Computed values

| crystal | symmetry | method | result |
|---|---|---|---|
| hexagonal KZnP | P6<sub>3</sub>/mmc | HSEsol | unit cell volume 142.7 Å³; number of formula units Z 2 |
| tetragonal NaLaAsI | P4/mmm | r²SCAN | unit cell volume 125.7 Å³; number of formula units Z 1 |
| tetragonal CaPtSi | P4/nmm | GAM | volume of the unit cell 122.9 Å³; number of atoms in the cell 6; volume per atom 20.49 Å³ |
| CsCl-type YRh | - | r2SCAN+D4 | unit cell volume 39.48 Å³; number of formula units Z 1 |
| B1 LiCl | - | PET-OMAD-S (machine-learned potential) | volume of the unit cell (Z = 4) 129.9 Å³ |
| perovskite KTaO<sub>3</sub> | - | PBE | volume of the unit cell 65.38 Å³; number of atoms in the cell 5 |
| monoclinic La<sub>2</sub>Mo<sub>3</sub>O<sub>12</sub> | C2/c | HSE06 | conventional cell volume (68 atoms) 1043 Å³ |
| rhombohedral Pb<sub>3</sub>HgSTe<sub>3</sub> | R3m | LDA | cell volume (hexagonal axes) 687.6 Å³; number of formula units Z 3 |
| monoclinic MgTiO<sub>3</sub> | C2/m | PBE | volume of the unit cell (Z = 4) 236.6 Å³ |
| tetragonal SiZrO<sub>4</sub> | P-4m2 | PBEsol | unit cell volume (Z = 1) 59.84 Å³ |
| CsPdBr3 | C2/m | PET-OMat-S (machine-learned potential) | cell volume (Z = 4) 813.9 Å³ |
| monoclinic ZnBi<sub>2</sub>F<sub>8</sub> | C2/m | WC | unit-cell volume 309.7 Å³; number of atoms in the cell 22 |
| monoclinic AgGa<sub>4</sub>Al<sub>3</sub> | C2/m | r²SCAN | unit-cell volume 274.7 Å³; number of formula units Z 2 |
| cubic Cd<sub>4</sub>Te<sub>3</sub>Se | P-43m | PBE | conventional cell volume 276.3 Å³; number of atoms in the cell 8 |
| ZrAuIn | P-6m2 | HSE06 | volume of the conventional unit cell 60.91 Å³; number of atoms in the cell 3; volume per atom 20.30 Å³ |
| Pb3SnS4 | R-3m | r²SCAN | unit-cell volume (hexagonal axes, Z = 3) 627.1 Å³ |
| hexagonal Ru<sub>3</sub>Sb | P6<sub>3</sub>/mmc | r2SCAN+D3(BJ)+SOC | unit cell volume 119.0 Å³; number of atoms in the cell 8 |
| CaLaLi4Ge4 | C2/m | PBE | unit cell volume (20 atoms) 409.0 Å³ |
| cubic TiCo<sub>2</sub>Zn | Fm-3m | r²SCAN | unit cell volume (16 atoms) 195.4 Å³ |
| rhombohedral TaMnMoP<sub>3</sub> | R3 | SevenNet-0 (machine-learned potential) | unit cell volume (hexagonal axes) 248.7 Å³; number of atoms in the cell 18 |
| PbSiGe2 | P3m1 | PBEsol | unit-cell volume (Z = 1) 104.1 Å³ |
| hexagonal GdRu<sub>3</sub>B<sub>2</sub> | P6/mmm | r²SCAN | cell volume V 78.96 Å³; number of formula units Z 1; volume per atom 13.16 Å³ |
| rhombohedral Mn<sub>2</sub>CuCdSb<sub>2</sub> | R3m | PBEsol | volume of the conventional unit cell (hexagonal axes, Z = 3) 371.1 Å³ |
| trigonal CsNO<sub>3</sub> | P3<sub>1</sub> | PET-OMat (a learned potential that was trained on PBE), at its own relaxed structure and not DFT's | unit cell volume 856.8 Å³; number of atoms in the cell 45; volume per atom 19.04 Å³ |
| orthorhombic LiCuAg<sub>2</sub>Cl<sub>4</sub> | Pmm2 | LDA | volume of the conventional unit cell (8 atoms) 170.4 Å³; volume per atom 21.31 Å³ |
| TiCo4Au | F-43m | r²SCAN | cell volume 304.8 Å³; number of atoms in the cell 24 |
| orthorhombic Cs<sub>2</sub>MnTiSe<sub>4</sub> | Fddd | r2SCAN+rVV10 | conventional cell volume 2168 Å³; number of formula units Z 8 |
| Cs3AuO | Pnma | r²SCAN | unit cell volume (Z = 4) 750.2 Å³; volume per atom 37.51 Å³ |
| orthorhombic IrMoO<sub>5</sub> | Amm2 | PET-MAD-S 1.6 (machine-learned potential) | unit cell volume 181.0 Å³; number of atoms in the cell 14 |
| trigonal Sr<sub>2</sub>GeN<sub>2</sub>F<sub>2</sub> | P-3m1 | r2SCAN+D3(BJ) | unit cell volume 129.7 Å³; number of atoms in the cell 7 |
| V4NiZn | P4/mmm | BEEF-vdW | cell volume 78.87 Å³; number of formula units Z 1; volume per atom 13.15 Å³ |
| orthorhombic NaCuSe | Cmme | PBEsol | cell volume V 291.9 Å³; number of atoms in the cell 12 |